Compound & Symmetry & Case & Functional & Remark & Result \\
\hline
Al2CaSrSi2N6 & P1 & - & DD-r2SCANH with spin-orbit coupling & - & theoretical band gap 5.46 eV \\
CrCoN2 & R3m & - & r2SCAN meta-GGA & - & log moment slope with log volume 1.38; hydrostatic bulk modulus 190 GPa \\
C6H6AlIO2 & P-1 & 1 GPa & rev-vdW-DF2 & doubtful & hole mass (harmonic mean over directions) 2.187 m_e \\
CrK2H2F8 & P21/c & - & r2SCAN+U & - & field gradient Vzz (K) -0.91 ×10²¹ V/m²; field gradient's asymmetry (K) 0.49; quadrupole coupling size (K) 1.33 MHz; highest NQR line (K) 0.692 MHz; field gradient Vzz (Cr) -7.56 ×10²¹ V/m²; field gradient's asymmetry (Cr) 0.09 \\
Bi2(SeO3)3 & P21/c & interstitial H & HSE06 hybrid DFT & - & transition level above valence band (+1/-1) 3.07 eV; transition level below conduction band (+1/-1) 1.71 eV \\
Sn4Na9 & P63/mmc & - & r2SCAN meta-GGA & - & unscreened plasma energy of free electrons 2.78 eV; least unscreened plasma energy over polarisations 1.59 eV; lowest plasmon 9.77 eV; sunlight absorbed by an opaque piece 56 %; daylight through a 10 nm film 31 %; width of hyperbolic range 0.02 eV \\
Al10Mn2Ca & Cmcm & - & r2SCAN meta-GGA & - & magnetic moment 0.00 μB/atom \\
Ta9Co2S6 & P-62m & - & HSE06 hybrid DFT & - & theoretical band gap 0.00 eV \\